r2SCAN+rVV10 predicts that Ba5SrTe2O12 (P-1) has a unit cell volume of 325.4 Å³ and a number of formula units Z of 1. GGA-PBEsol gives Sn (Ia-3) a unit-cell volume (16 atoms) of 498.6 Å³. GGA-PBEsol gives MgPtIn (F-43m, No. 216) a unit cell volume (Z = 4) of 249.5 Å³. GGA-PBEsol predicts that SnGeSi (Ima2, No. 46) has a cell volume V of 303.0 Å³, a number of atoms in the cell of 12 and a volume per atom of 25.25 Å³. r2SCAN+rVV10 gives Na2ZrCl6 (P212121) a volume of the unit cell (36 atoms) of 924.1 Å³ and a volume per atom of 25.67 Å³. LDA predicts that H4NF Ih has a cell volume of 114.9 Å³ and a number of formula units Z of 2. vdW-DF3-opt2 gives CS2 (Pnma) a unit cell volume of 296.7 Å³, a number of formula units Z of 4 and a volume per atom of 24.72 Å³. r²SCAN predicts that GaAlO3 (R3c, No. 161) has a volume of the unit cell (hexagonal axes, Z = 6) of 272.0 Å³ and a volume per atom of 9.065 Å³.